Computed values

Formula & Symmetry & Theory & Result \\
\hline
Li$_{2}$CdGeO$_{4}$ & I$\bar{4}$2m & r2SCAN & unit cell volume 182.1 Å³; number of formula units Z 2 \\
HgZnSe$_{2}$ & Pmn2$_{1}$ & PBEsol & volume of the unit cell 202.8 Å³; number of formula units Z 2 \\
TiNbSi$_{2}$ & R$\bar{3}$m & PBEsol & volume of the unit cell (hexagonal axes, Z = 3) 194.8 Å³ \\
a-type potassium copper fluoride & - & PBE & unit cell volume (20 atoms) 284.4 Å³ \\
KEuPSe4 & P21/m & revPBE+D3 & unit cell volume 383.2 Å³; number of atoms in the cell 14; volume per atom 27.37 Å³ \\
GeHfCSn & R3m & PBEsol & volume of the conventional unit cell (hexagonal axes) 232.3 Å³; number of formula units Z 3; volume per atom 19.36 Å³ \\
GeBiSbTe₄ & I4̄m2 & PET-OMat-S (machine-learned potential) & conventional cell volume (Z = 2) 468.5 Å³; volume per atom 33.47 Å³ \\
Ti$_{3}$PtSi$_{4}$ & Pm & PBEsol & unit-cell volume 116.2 Å³; number of atoms in the cell 8 \\
PtS & P42/mmc & PW91 & volume of the conventional unit cell (Z = 2) 76.79 Å³ \\
Mg$_{2}$Cd$_{2}$TeS$_{3}$ & Pmc2$_{1}$ & r²SCAN+rVV10 & unit cell volume 413.6 Å³; number of formula units Z 2 \\
Li2PdH4 & I4/mmm & PET-OMAD-S (machine-learned potential) & unit cell volume (14 atoms) 125.4 Å³; volume per atom 8.960 Å³ \\
γ-lithium aluminate & - & rigid-ion Morse (force field) & unit-cell volume (16 atoms) 160.3 Å³; volume per atom 10.02 Å³ \\